SiO2(amorphous)/HfO2(largely crystalline) with a layer of 75% Ta–25% Lu mixed oxide / r²SCAN with HSE06's opening (remark: a learned potential made the glass) / calculated slab gap 4.727 eV